Calculated properties

[DFT-r2SCAN] WMn2B4 [Immm, No. 71]: degree of spin polarization of the current = -16 %, ω_p,min over all directions = 4.21 eV, intraband plasma frequency maximised over crystal directions = 4.83 eV, ρλ = 11.9 10⁻¹⁶ Ω m², ρλ along the best axis = 10.5 10⁻¹⁶ Ω m², resistivity scaling figure of merit ρ_0 × λ (worst axis) = 14.6 10⁻¹⁶ Ω m²